compound  method  remark  result
amorphous Ge–Sb–Se (37 at.% Ge, 19 at.% Sb and 44 at.% Se)  r2SCAN+rVV10  a learned potential made the glass; this method failed its lab check; its conductivities tend to be low  κ_AF(100 K) 0.158 W/(m·K); κ_AF(150 K) 0.168 W/(m·K); κ_AF(200 K) 0.172 W/(m·K); κ_AF(250 K) 0.174 W/(m·K); κ_AF(400 K) 0.176 W/(m·K); κ_AF(500 K) 0.177 W/(m·K)
amorphous AlTaHfOx (Al:Ta:Hf = 37:35:28)  r2SCAN+rVV10  a learned potential made the glass; this method failed its lab check; its conductivities tend to be low  κ_AF(100 K) 0.364 W/(m·K); κ_AF(150 K) 0.513 W/(m·K); κ_AF(200 K) 0.627 W/(m·K); κ_AF(250 K) 0.713 W/(m·K); κ_AF(400 K) 0.862 W/(m·K); κ_AF(500 K) 0.911 W/(m·K)
amorphous Hf-Al-O-N (cation ratio Hf:Al = 57:43, N/(N+O) = 0.22)  r2SCAN+rVV10  a learned potential made the glass; this method failed its lab check; its conductivities tend to be low  κ_AF(100 K) 0.365 W/(m·K); κ_AF(150 K) 0.530 W/(m·K); κ_AF(200 K) 0.664 W/(m·K); κ_AF(250 K) 0.765 W/(m·K); κ_AF(400 K) 0.938 W/(m·K); κ_AF(500 K) 0.994 W/(m·K)
amorphous AlMgSiOx (Al:Mg:Si = 40:31:29)  r2SCAN+rVV10  a learned potential made the glass; this method failed its lab check; its conductivities tend to be low  κ_AF(600 K) 1.47 W/(m·K)
amorphous Sn5Se95  r2SCAN+rVV10  a learned potential made the glass; this method failed its lab check; its conductivities tend to be low  κ_AF(600 K) 0.130 W/(m·K)
amorphous Al-Si-Hf-Zr-O-N (cation ratio Al:Si:Hf:Zr = 39:31:21:9, N/(N+O) = 0.44)  r2SCAN+rVV10  a learned potential made the glass; this method failed its lab check; its conductivities tend to be low  κ_AF(100 K) 0.364 W/(m·K); κ_AF(150 K) 0.554 W/(m·K); κ_AF(200 K) 0.702 W/(m·K); κ_AF(250 K) 0.813 W/(m·K); κ_AF(400 K) 1.01 W/(m·K); κ_AF(500 K) 1.07 W/(m·K)
amorphous Ge–Te–Se (35 at.% Ge, 35 at.% Te and 30 at.% Se)  r2SCAN+rVV10  a learned potential made the glass; this method failed its lab check; its conductivities tend to be low  κ_AF(100 K) 0.128 W/(m·K); κ_AF(150 K) 0.134 W/(m·K); κ_AF(200 K) 0.137 W/(m·K); κ_AF(250 K) 0.138 W/(m·K); κ_AF(400 K) 0.139 W/(m·K); κ_AF(500 K) 0.140 W/(m·K)
amorphous Ga–As–Se–S (20 at.% Ga, 22 at.% As, 36 at.% Se and 22 at.% S)  r2SCAN+rVV10  a learned potential made the glass; this method failed its lab check; its conductivities tend to be low  κ_AF(100 K) 0.165 W/(m·K); κ_AF(150 K) 0.178 W/(m·K); κ_AF(200 K) 0.184 W/(m·K); κ_AF(250 K) 0.187 W/(m·K); κ_AF(400 K) 0.191 W/(m·K); κ_AF(500 K) 0.191 W/(m·K)
amorphous In–Si–Te (17 at.% In, 22 at.% Si and 61 at.% Te)  r2SCAN+rVV10  a learned potential made the glass; this method failed its lab check; its conductivities tend to be low  κ_AF(100 K) 0.109 W/(m·K); κ_AF(150 K) 0.113 W/(m·K); κ_AF(200 K) 0.115 W/(m·K); κ_AF(250 K) 0.116 W/(m·K); κ_AF(400 K) 0.117 W/(m·K); κ_AF(500 K) 0.118 W/(m·K)
amorphous BiNbTiOx (Bi:Nb:Ti = 68:20:12)  r2SCAN+rVV10  a learned potential made the glass; this method failed its lab check; its conductivities tend to be low  κ_AF(100 K) 0.304 W/(m·K); κ_AF(150 K) 0.407 W/(m·K); κ_AF(200 K) 0.483 W/(m·K); κ_AF(250 K) 0.537 W/(m·K); κ_AF(400 K) 0.623 W/(m·K); κ_AF(500 K) 0.649 W/(m·K)
amorphous Hf-Y-Si-O-N (cation ratio Hf:Y:Si = 50:39:11, N/(N+O) = 0.13)  r2SCAN+rVV10  a learned potential made the glass; this method failed its lab check; its conductivities tend to be low  κ_AF(600 K) 0.907 W/(m·K)
amorphous Si0.554C0.446:H (35 at.% H, 2.078 g/cm3)  r2SCAN+rVV10  a learned potential made the glass; this method failed its lab check; its conductivities tend to be low  κ_AF(100 K) 0.316 W/(m·K); κ_AF(150 K) 0.473 W/(m·K); κ_AF(200 K) 0.590 W/(m·K); κ_AF(250 K) 0.679 W/(m·K); κ_AF(400 K) 0.838 W/(m·K); κ_AF(500 K) 0.894 W/(m·K)
amorphous TaAlLaSiOx (Ta:Al:La:Si = 55:25:13:7)  r2SCAN+rVV10  a learned potential made the glass; this method failed its lab check; its conductivities tend to be low  κ_AF(100 K) 0.357 W/(m·K); κ_AF(150 K) 0.486 W/(m·K); κ_AF(200 K) 0.579 W/(m·K); κ_AF(250 K) 0.649 W/(m·K); κ_AF(400 K) 0.769 W/(m·K); κ_AF(500 K) 0.809 W/(m·K)
amorphous Zr64Y36 oxynitride with 20% N  r2SCAN+rVV10  a learned potential made the glass; this method failed its lab check; its conductivities tend to be low  κ_AF(600 K) 1.10 W/(m·K)
amorphous Hf77Si9Zr9Ta5 oxide  r2SCAN+rVV10  a learned potential made the glass; this method failed its lab check; its conductivities tend to be low  κ_AF(100 K) 0.409 W/(m·K); κ_AF(150 K) 0.567 W/(m·K); κ_AF(200 K) 0.688 W/(m·K); κ_AF(250 K) 0.777 W/(m·K); κ_AF(400 K) 0.923 W/(m·K); κ_AF(500 K) 0.969 W/(m·K)
amorphous Sb–Se (24 at.% Sb and 76 at.% Se)  r2SCAN+rVV10  a learned potential made the glass; this method failed its lab check; its conductivities tend to be low  κ_AF(100 K) 0.132 W/(m·K); κ_AF(150 K) 0.138 W/(m·K); κ_AF(200 K) 0.140 W/(m·K); κ_AF(250 K) 0.142 W/(m·K); κ_AF(400 K) 0.143 W/(m·K); κ_AF(500 K) 0.143 W/(m·K)
amorphous Sb–Te–S (33 at.% Sb, 31 at.% Te and 36 at.% S)  r2SCAN+rVV10  a learned potential made the glass; this method failed its lab check; its conductivities tend to be low  κ_AF(100 K) 0.147 W/(m·K); κ_AF(150 K) 0.156 W/(m·K); κ_AF(200 K) 0.161 W/(m·K); κ_AF(250 K) 0.163 W/(m·K); κ_AF(400 K) 0.166 W/(m·K); κ_AF(500 K) 0.167 W/(m·K)
amorphous Si-Sr-O-N (cation ratio Si:Sr = 70:30, N/(N+O) = 0.18)  r2SCAN+rVV10  a learned potential made the glass; this method failed its lab check; its conductivities tend to be low  κ_AF(100 K) 0.371 W/(m·K); κ_AF(150 K) 0.503 W/(m·K); κ_AF(200 K) 0.597 W/(m·K); κ_AF(250 K) 0.665 W/(m·K); κ_AF(400 K) 0.787 W/(m·K); κ_AF(500 K) 0.831 W/(m·K)
amorphous InSnAlOx (In:Sn:Al = 41:36:23)  r2SCAN+rVV10  a learned potential made the glass; this method failed its lab check; its conductivities tend to be low  κ_AF(100 K) 0.419 W/(m·K); κ_AF(150 K) 0.563 W/(m·K); κ_AF(200 K) 0.666 W/(m·K); κ_AF(250 K) 0.738 W/(m·K); κ_AF(400 K) 0.854 W/(m·K); κ_AF(500 K) 0.889 W/(m·K)
amorphous InSiZnOx (In:Si:Zn = 64:20:16)  r2SCAN+rVV10  a learned potential made the glass; this method failed its lab check; its conductivities tend to be low  κ_AF(100 K) 0.406 W/(m·K); κ_AF(150 K) 0.522 W/(m·K); κ_AF(200 K) 0.598 W/(m·K); κ_AF(250 K) 0.650 W/(m·K); κ_AF(400 K) 0.731 W/(m·K); κ_AF(500 K) 0.756 W/(m·K)
amorphous tin silicon oxide (Si/(Sn+Si) = 0.3)  r2SCAN+rVV10  a learned potential made the glass; this method failed its lab check; its conductivities tend to be low  κ_AF(600 K) 0.751 W/(m·K)
amorphous Ge–Si–As–Se (20 at.% Ge, 12 at.% Si, 5 at.% As and 63 at.% Se)  r2SCAN+rVV10  a learned potential made the glass; this method failed its lab check; its conductivities tend to be low  κ_AF(600 K) 0.155 W/(m·K)
amorphous Si-Zr-Ba-O-N (cation ratio Si:Zr:Ba = 66:22:12, N/(N+O) = 0.66)  r2SCAN+rVV10  a learned potential made the glass; this method failed its lab check; its conductivities tend to be low  κ_AF(100 K) 0.345 W/(m·K); κ_AF(150 K) 0.501 W/(m·K); κ_AF(200 K) 0.618 W/(m·K); κ_AF(250 K) 0.706 W/(m·K); κ_AF(400 K) 0.864 W/(m·K); κ_AF(500 K) 0.919 W/(m·K)
amorphous As–Te–Se (5 at.% As, 50 at.% Te and 45 at.% Se)  r2SCAN+rVV10  a learned potential made the glass; this method failed its lab check; its conductivities tend to be low  κ_AF(100 K) 0.134 W/(m·K); κ_AF(150 K) 0.138 W/(m·K); κ_AF(200 K) 0.140 W/(m·K); κ_AF(250 K) 0.141 W/(m·K); κ_AF(400 K) 0.142 W/(m·K); κ_AF(500 K) 0.142 W/(m·K)
amorphous Al51Si49 oxynitride with 22% N  r2SCAN+rVV10  a learned potential made the glass; this method failed its lab check; its conductivities tend to be low  κ_AF(600 K) 1.47 W/(m·K)
amorphous TiNbAlOx (Ti:Nb:Al = 68:18:14)  r2SCAN+rVV10  a learned potential made the glass; this method failed its lab check; its conductivities tend to be low  κ_AF(600 K) 1.36 W/(m·K)
amorphous Si3N4-AlN (38.7 mol% Si3N4, balance AlN)  r2SCAN+rVV10  a learned potential made the glass; this method failed its lab check; its conductivities tend to be low  κ_AF(100 K) 0.520 W/(m·K); κ_AF(150 K) 0.855 W/(m·K); κ_AF(200 K) 1.12 W/(m·K); κ_AF(250 K) 1.31 W/(m·K); κ_AF(400 K) 1.65 W/(m·K); κ_AF(500 K) 1.77 W/(m·K)
an amorphous solid of 55.4% SiO2, 44.6% CaO by moles  r2SCAN+rVV10  a learned potential made the glass; this method failed its lab check; its conductivities tend to be low  κ_AF(100 K) 0.458 W/(m·K); κ_AF(150 K) 0.612 W/(m·K); κ_AF(200 K) 0.709 W/(m·K); κ_AF(250 K) 0.774 W/(m·K); κ_AF(400 K) 0.883 W/(m·K); κ_AF(500 K) 0.921 W/(m·K)
amorphous Si69Al31 oxynitride with 65% N  r2SCAN+rVV10  a learned potential made the glass; this method failed its lab check; its conductivities tend to be low  κ_AF(100 K) 0.495 W/(m·K); κ_AF(150 K) 0.796 W/(m·K); κ_AF(200 K) 1.03 W/(m·K); κ_AF(250 K) 1.20 W/(m·K); κ_AF(400 K) 1.50 W/(m·K); κ_AF(500 K) 1.61 W/(m·K)
amorphous titanium zirconium tellurium oxide (Ti/(Ti+Zr+Te) = 0.35, Zr/(Ti+Zr+Te) = 0.06)  r2SCAN+rVV10  a learned potential made the glass; this method failed its lab check; its conductivities tend to be low  κ_AF(100 K) 0.346 W/(m·K); κ_AF(150 K) 0.467 W/(m·K); κ_AF(200 K) 0.555 W/(m·K); κ_AF(250 K) 0.618 W/(m·K); κ_AF(400 K) 0.723 W/(m·K); κ_AF(500 K) 0.756 W/(m·K)
amorphous AlTiLaOx (Al:Ti:La = 79:14:7)  r2SCAN+rVV10  a learned potential made the glass; this method failed its lab check; its conductivities tend to be low  κ_AF(100 K) 0.508 W/(m·K); κ_AF(150 K) 0.802 W/(m·K); κ_AF(200 K) 1.03 W/(m·K); κ_AF(250 K) 1.19 W/(m·K); κ_AF(400 K) 1.47 W/(m·K); κ_AF(500 K) 1.56 W/(m·K)
amorphous AlSiTiBaOx (Al:Si:Ti:Ba = 45:35:13:7)  r2SCAN+rVV10  a learned potential made the glass; this method failed its lab check; its conductivities tend to be low  κ_AF(600 K) 1.09 W/(m·K)